First-principles data

formula; space group; system; theory; remark; result
YCuSSe; Cmm2, No. 35; -; r2SCAN+SOC; -; formation energy per atom -1.48 eV/atom
BiWO4F; C2/m, No. 12; -; r²SCAN; -; "ΔE_hull 41 meV/atom; cohesion energy 5.34 eV/atom; theoretical density 6.31 g/cm^3; SOC-corrected formation energy -2.040 eV/atom"
Na2H2P2O7·6H2O; C2/c, No. 15; -; r2SCAN+rVV10; -; "stiffness coefficient c44 14.5 GPa; stiffness coefficient c55 15.0 GPa; stiffness coefficient c66 12.2 GPa; stiffness coefficient c15 4.3 GPa; stiffness coefficient c25 1.1 GPa; stiffness coefficient c35 0.4 GPa"
corundum-type Ga2O3; -; Zn_Ga center; r2SCAN with HSE06 band edges; -; "number of unpaired spins in charge state +1 2; number of unpaired spins in charge state 0 1; number of unpaired spins in charge state -1 0.00"
SrSnP (strontium tin phosphide); P4/nmm, No. 129; -; r2SCAN+rVV10; -; "mean atoms-in-molecules (AIM) charge on Sr 1.45 e; mean atoms-in-molecules (AIM) charge on Sn 0.07 e; mean atoms-in-molecules (AIM) charge on P -1.52 e"
Tl4Pb2Bi intermetallic; Immm, No. 71; -; r²SCAN; -; "theoretical density 11.04 g/cm^3; energy relative to competing phases 31 meV/atom; cohesion energy 2.32 eV/atom; density of states at the Fermi level 0.49 per eV per atom"
ScVFe2 intermetallic; P4/mmm, No. 123; -; r²SCAN; -; "absolute value of eQV_zz/h at the vanadium nucleus 0.098 MHz; highest pure quadrupole resonance frequency of vanadium 0.021 MHz; electric field gradient V_zz at Fe -0.26 ×10²¹ V/m²; Fe quadrupolar asymmetry parameter η_Q 0.00"
Cs2TeCl4I2; I4/mmm; -; PBEsol; -; "hole effective mass (harmonic mean over directions) 2.353 m_0; Hill-averaged shear modulus G_H 5.01 GPa; VRH Young's modulus 13.06 GPa; elastic tensor component C11 19.12 GPa; elastic tensor component C12 7.31 GPa"
LaPd2Au; Pmma; -; r²SCAN; -; "electric field gradient V_zz at La 1.94 ×10²¹ V/m²; absolute value of eQV_zz/h at the lanthanum nucleus 9.69 MHz; highest pure quadrupole resonance frequency of lanthanum 1.98 MHz"
AgAlTe2; I-42d; F on Te's site; r2SCAN+rVV10 with HSE06 band edges; -; "transition level (-/+) above E_v 0.95 eV; transition level (-/+) below E_c 1.16 eV"
β-BaCu2S2; -; -; r²SCAN; -; "number of electrons in occupied 5p states per Ba atom 6.0; barycentre of the filled part of the Ba 5p band referenced to the valence band edge E_v -13.62 eV; number of electrons in occupied 3d states per Cu atom 9.8; barycentre of the filled part of the Cu 3d band referenced to the valence band edge E_v -2.08 eV; number of electrons in occupied 3p states per S atom 5.2; barycentre of the filled part of the S 3p band referenced to the valence band edge E_v -3.87 eV"
Zn3BeS4 (zinc beryllium sulfide); I-42m, No. 121; S_Zn center, site 4d at 0 0.5 0.25; r2SCAN with HSE06 band edges; -; "E_ZPL (hole capture, initial charge -1) 2.16 eV; Franck–Condon shift for hole capture at charge -1 0.99 eV; avg. phonon energy (h⁺ capture at q = -1) 23 meV; lower limit of the Huang-Rhys parameter for hole capture at q = -1 42.3; classical barrier height E_b for nonradiative h⁺ capture at q = -1 0.35 eV; emission peak energy for radiative hole capture in charge state -1 1.17 eV"
Zn4TeSe3; P-43m, No. 215; -; r2SCAN and r2SCAN+rVV10; signs depend on the cell's orientation; linear EO (Pockels) coefficient r41 2.48 pm/V
MgRuCoSi; F-43m; (110) surface, 8.2 Å film; HISS; doubtful: it includes the strain energy of another functional's geometry; E_surf 2.19 J m⁻²
Ba2SrRuS6 (barium strontium ruthenium sulfide); I4/m, No. 87; -; SevenNet-l3i5 (machine-learned potential); -; lowest ω_opt(Γ) (< 0 if imaginary) -44.55 cm⁻¹
Li14MnCuO9 (lithium manganese copper oxide); P3, No. 143; +3% biaxial strain in the (0001) plane, other dimensions held; PBEsol; -; "DOS within ~0.4 eV of E_F 0.402 states/eV per atom; spin polarisation of the electronic states near the Fermi level 52.34 %; largest on-site spin moment 3.268 Bohr magnetons; strain energy 8.857 meV/atom; average in-plane stress (σ_xx + σ_yy)/2 (tensile > 0) 4.963 GPa"
SrAg2ZrCl8 (strontium silver zirconium chloride); P-1, No. 2; -; r2SCAN+rVV10; -; "electric field gradient V_zz at Ag -7.69 ×10²¹ V/m²; Ag quadrupolar asymmetry parameter η_Q 0.56; electric field gradient V_zz at Sr 6.65 ×10²¹ V/m²; Sr quadrupolar asymmetry parameter η_Q 0.86; absolute value of eQV_zz/h at the strontium nucleus 49.0 MHz; highest pure quadrupole resonance frequency of strontium 7.65 MHz"
YPdGa intermetallic; Pnma, No. 62; -; r²SCAN; -; "frequency of the highest phonon mode 210 cm⁻¹; phonon band center 129 cm⁻¹; Debye temperature from the mean lattice vibrational frequency 247 K; largest phonon DOS gap 8 cm⁻¹; zero-point energy 24.0 meV/atom; c_V(298 K) 0.272 J/(g K)"
BaMgZrSe4 (barium magnesium zirconium selenide); P4/nbm, No. 125; +2.4% biaxial strain in the (001) plane; HSE06; without LO-TO splitting; highest Γ-point phonon frequency 338 cm⁻¹
Hf5C4O; C2/m, No. 12; -; r²SCAN; -; "ħω_p (intraband, unscreened) 5.13 eV; minimum unscreened plasma energy over polarizations 4.42 eV; lowest plasmon frequency 21.05 eV; solar absorptance of an opaque sample 51 %; luminous transmittance of a 10 nm thick film 51 %; width of the hyperbolic region 0.10 eV"
EuSbO4; P21/c, No. 14; -; r²SCAN; -; "average QTAIM atomic volume of Eu 14.9 Å^3; average QTAIM atomic volume of Sb 9.1 Å^3; average QTAIM atomic volume of O 13.3 Å^3"
PdHfF6 (palladium hafnium fluoride); R-3, No. 148; -; r²SCAN; -; "stiffness coefficient c11 30.6 GPa; stiffness coefficient c12 -10.2 GPa; stiffness coefficient c13 15.0 GPa; stiffness coefficient c33 50.3 GPa; stiffness coefficient c44 32.6 GPa; stiffness coefficient c14 -16.3 GPa"
AlO (aluminum oxide); P41212, No. 92; on the lattice of GaO; DSH; -; computed lowest direct bandgap 5.197 eV
cubic TaN (100) on hexagonal LaZn5 (11-21); -; -; r2SCAN+rVV10; -; "work per unit area to separate the interface into two free surfaces 1.91 J m⁻²; shortest nearest-neighbour distance across the interface 2.21 Å; contact potential difference Φ(TaN) − Φ(LaZn5) -0.753 eV"
Rb3Y3ThTe8; R-3m; -; r2SCAN+rVV10; -; "d_NN(Y–Te) 3.09 Å; d_NN(Th–Te) 3.15 Å; d_NN(Rb–Te) 3.63 Å"
NaCeSe2 (sodium cerium selenide); R-3m, No. 166; -; r2SCAN+rVV10; -; "electric field gradient V_zz at Na 0.00 ×10²¹ V/m²; electric field gradient V_zz at Se 0.043 ×10²¹ V/m²; Se quadrupolar asymmetry parameter η_Q 0.00"
orthorhombic Ta3N5; -; Va_Ta center, site 4c at 0 0.2 0.25, in equilibrium with the phases into which the crystal would decompose; r2SCAN with HSE06 band edges; -; "defect formation energy of the +1 charge state for E_F at the valence band edge 4.92 eV; defect formation energy of the 0 charge state for E_F at the valence band edge 6.30 eV; defect formation energy of the -1 charge state for E_F at the valence band edge 8.43 eV; defect formation energy of the -2 charge state for E_F at the valence band edge 10.20 eV; defect formation energy of the -3 charge state for E_F at the valence band edge 11.37 eV; defect formation energy of the -5 charge state for E_F at the valence band edge 14.20 eV"
B2 ScCu; -; -; r²SCAN; -; "Sc phonon band center 188 cm⁻¹; Cu phonon band center 104 cm⁻¹"
ZrVMo intermetallic; Imma, No. 74; -; r²SCAN; -; "absolute value of eQV_zz/h at the vanadium nucleus 1.85 MHz; highest pure quadrupole resonance frequency of vanadium 0.397 MHz; electric field gradient V_zz at Mo 5.83 ×10²¹ V/m²; Mo quadrupolar asymmetry parameter η_Q 0.54; absolute value of eQV_zz/h at the molybdenum nucleus 3.10 MHz; highest pure quadrupole resonance frequency of molybdenum 0.886 MHz"
Ba2CuCoN2; P21/c; -; r²SCAN; the magnetic order is undecided; magnetic moment per atom 0.00 μB/atom
RbBe2(BO3)F2; R-3c, No. 167; Va_F (q = 0) center, F-rich; r²SCAN; -; E_form 7.01 eV
ThOS; P4/nmm, No. 129; n-type carriers; r2SCAN + SOC; -; "thermoelectric power at 600 K and a carrier density of 1e+18 cm⁻³ -504 μV/K; thermoelectric power at 600 K and a carrier density of 1e+19 cm⁻³ -308 μV/K; thermoelectric power at 600 K and a carrier density of 1e+20 cm⁻³ -132 μV/K"